Simulation summary

When ordered ZnTe₀.₀₆₂₅S₀.₉₃₇₅ in I4̄3m is calculated with r²SCAN, the unit-cell volume is 1283 Å³, the number of atoms in the cell is 64 and the volume per atom is 20.05 Å³.
We ran r2SCAN+U on MnMo2O4 in Fd-3m and found that its unit-cell volume (56 atoms) is 703.9 Å³.
We ran PBEsol on AlGaS₃ in Pmm2 and found that its unit-cell volume (10 atoms) is 214.6 Å³.
When Nb₄Fe₅Zn in P4/mmm is calculated with r²SCAN, the unit-cell volume is 141.5 Å³ and the number of atoms in the cell is 10.